First-principles data

In experiments on Pd2Si (P-62m), the Sommerfeld coefficient is 1.659 mJ/(mol K²) (low-temperature specific heat).
Q: What does r²SCAN give for Pd2Si (space group P-62m, No. 189)?
A: The total e–ph coupling constant is 0.36, the percentage of the electron-phonon coupling constant λ from the three lowest branches is 50 %, the superconducting T_c is 0.00 K, the anisotropic superconducting transition temperature is 0.00 K, the Sommerfeld constant γ including the electron-phonon factor (1 + λ) is 1.8 mJ/(K² mol of formula units) and the sum of the spin-up and spin-down DOS at the Fermi energy is 0.19 per eV per atom.